First-principles data

## LuSb2O4Cl (P4/mmm), +1.6% biaxial strain in the (100) plane
r²SCAN results
volume per atom: 16 Å³ per atom

## Ba2CoTiO6 (C2/m)
HSE06 results
maximum absolute local magnetic moment on Co (atomic-sphere integration): 3.08 μB
maximum absolute local magnetic moment on O (atomic-sphere integration): 0.16 μB

## K2PaNpO6 (No. 225)
r²SCAN results
formation energy from the elements: -3.2 eV per atom

## MgAu4 (Imma)
r²SCAN results
volume per atom: 18 Å³ per atom

## ScVO2(SeO3)2 (No. 14), molybdenum-on-vanadium substitution (Mo_V)
r²SCAN with HSE06 band edges results
(0/-1) charge transition level above the VBM: 3.79 eV
(0/-1) charge transition level below the CBM: 0.17 eV

## Na3Y2UTe6 (No. 12)
r²SCAN+rVV10 shifted to the HSE06 gap results
refractive index extrapolated to infinite wavelength: 2.58
high-frequency relative permittivity: 6.65
index of refraction n for 589 nm light: 2.50
long-wavelength birefringence: 0.215
birefringence value (Δn) at λ = 589 nm: 0.021
threshold energy for direct absorption of 1 per micrometer: 1.38 eV

## SrRu2B2 (No. 139)
r²SCAN results
number of electrons in occupied 4d states per Ru atom: 7.4
centroid of the occupied Ru 4d PDOS (EF = 0): -2.76 eV
number of electrons in occupied 2p states per B atom: 2.4
centroid of the occupied B 2p PDOS (EF = 0): -3.41 eV

## zinc-blende gallium(III) antimonide, potassium hopping between interstitial positions, +1 charge state
HSE06 results
barrier to long-range migration in three dimensions: 1.48 eV

## LiPu4F10 (No. 2)
HSE06 results
computed energy gap for one spin direction: 8.54 eV

## palladium diphosphide (No. 205)
r²SCAN results
magnetization M: 0.0 μ_B/atom

## Mg2Cd2SSe3 (No. 156), biaxial ε∥ = -1%, (11-20) plane
r²SCAN results
lattice parameter a: 4.217 angstrom
lattice constant c: 13.59 angstrom
density: 4.260 g/cm³
average distance from each atom to its closest neighbor: 2.548 angstrom
minimum first-shell distance around Cd: 2.559 angstrom
maximum first-shell Cd–neighbour separation r_max: 2.651 angstrom

## Hf4Fe2In5 (No. 10)
r²SCAN results
orbital-resolved DOS at EF for Hf 5d (eV⁻¹ per Hf atom): 0.50
orbital-resolved DOS at EF for Fe 3d (eV⁻¹ per Fe atom): 0.42
orbital-resolved DOS at EF for In 5s (eV⁻¹ per In atom): 0.027
orbital-resolved DOS at EF for In 5p (eV⁻¹ per In atom): 0.23

## BaSr3Si2 (Pmc21)
r²SCAN + SOC results
remark: The undoped crystal's own electrons and holes change the coefficient by 10 μV/K or more up to 10¹⁹ per cm³ at 600 K and up to 10²⁰ at 900 K, and the second set's often at heavier doping and lower temperature too. Those values, of which some even have their sign reversed, hang on the gap, and on giving electrons and holes the same relaxation time. r2SCAN usually makes a gap too narrow. HSE06 gives these bands a gap of 0.56 eV
thermopower S (undoped, c direction, 300 K): -318 uV/K
thermopower S (undoped, c direction, 600 K): -159 uV/K
thermopower S (undoped, c direction, 900 K): -140 uV/K

## Li3UO4 (I4/mmm)
HSE06 results
maximum absolute local magnetic moment on U (atomic-sphere integration): 0.83 μB

## Ca2VN3 (No. 15), (1 0 -1)-oriented surface, outermost layer CaV, subsurface CaN2, from the bulk band edges
r²SCAN results
surface ionisation energy: 3.3 eV

## Ti2MnCu (No. 225)
r²SCAN results
modulus of rigidity: 56 GPa
Young's modulus: 151 GPa

## γ-gallium monoselenide (No. 160)
PET-OMat-S (machine-learned potential) results
remark: doubtful: it includes the strain energy of another functional's geometry
formation energy from the elements: -0.6 eV per atom
observed: GaSe (phase not stated): formation enthalpy -38 kcal/mol (298 K)

## Ge2SeS (No. 26), sulfur on the selenium site (S_Se), optimal growth conditions for forming the defect
r²SCAN+rVV10 with HSE06 band edges results
defect formation energy at mid-gap: -0.10 eV

## PdGa2 (No. 140)
r²SCAN results
formation energy from the elements: -0.4 eV per atom

## Bi2Co2O7 (Fd-3m)
r²SCAN+U results
volume per atom: 11 Å³ per atom

## SrLa4Al4TiO15 (No. 65), hole transport
HSE06 + SOC results
max. power factor/τ (T = 300 K): 26 ×10¹⁰ W/(m K² s)
max. power factor/τ (T = 600 K): 47 ×10¹⁰ W/(m K² s)
max. power factor/τ (T = 900 K): 61 ×10¹⁰ W/(m K² s)

## Ba5Pt2AlO11 (Pnma)
r²SCAN results
orbital-resolved DOS at EF for Ba 5d (eV⁻¹ per Ba atom): 0.051
orbital-resolved DOS at EF for Pt 5d (eV⁻¹ per Pt atom): 1.16
orbital-resolved DOS at EF for Al 3p (eV⁻¹ per Al atom): 0.003
orbital-resolved DOS at EF for O 2p (eV⁻¹ per O atom): 0.36

## GdCdTiSbO7 (No. 74)
r²SCAN results
computed band-gap energy: 3.3 eV

## double perovskite tricalcium tellurate, hole transport
r²SCAN + SOC results
max. power factor/τ (T = 300 K): 18 ×10¹⁰ W/(m K² s)
max. power factor/τ (T = 600 K): 20 ×10¹⁰ W/(m K² s)
max. power factor/τ (T = 900 K): 20 ×10¹⁰ W/(m K² s)

## Ga2SbAs (I-42d), Sb vacancy, in the growth that favours it most
r²SCAN+rVV10 with HSE06 band edges results
formation energy (charge -3, Fermi level at VBM): 4.16 eV

## NiIrF6 (No. 163)
r²SCAN+U results
C11: 86.8 GPa
C12: 37.9 GPa
C13: 50.6 GPa
C33: 114 GPa
C44: 49.5 GPa
C15: 1.9 GPa

## cubic ZrN(100) with a trigonal Sc2C(01-11) overlayer, coincidence cell 2
r²SCAN+rVV10 results
work of separation per unit area: 3.35 J/m^2
shortest interatomic distance across the interface: 2.23 angstrom
work function difference (Sc2C minus ZrN): 0.960 eV

## CuIn2Se2S2 (No. 5)
r²SCAN+rVV10 results
centroid of the occupied Se 4p PDOS (EF = 0): -2.51 eV
number of electrons in occupied 3p states per S atom: 4.7
centroid of the occupied S 3p PDOS (EF = 0): -2.73 eV

## ZrAgGa (P-62m)
r²SCAN results
EFG tensor eigenvalue Vzz for Zr: -4.18 ×10²¹ V/m²
quadrupole asymmetry parameter for zirconium: 0.95
absolute value of eQV_zz/h at the zirconium nucleus: 17.8 MHz
highest NQR transition frequency for Zr: 4.74 MHz
EFG tensor eigenvalue Vzz for Ag: -1.75 ×10²¹ V/m²
quadrupole asymmetry parameter for silver: 0.55

## K2MgH4 (No. 139)
r²SCAN results
reaction energy for H2 evolution: 1.23 eV per molecule
weight fraction released as H2 in the first step: 3.78 %

## KBiTiO4 (P21/c)
r²SCAN results
absolute value of eQV_zz/h at the bismuth nucleus: 337 MHz
highest NQR transition frequency for Bi: 55.7 MHz
EFG tensor eigenvalue Vzz for Ti: 2.43 ×10²¹ V/m²
quadrupole asymmetry parameter for titanium: 0.55
absolute value of eQV_zz/h at the titanium nucleus: 14.5 MHz
highest NQR transition frequency for Ti: 3.02 MHz

## Sc3InO2 (No. 59)
r²SCAN results
450 nm reflectance: 51 %
550 nm reflectance: 51 %
633 nm reflectance: 46 %
650 nm reflectance: 46 %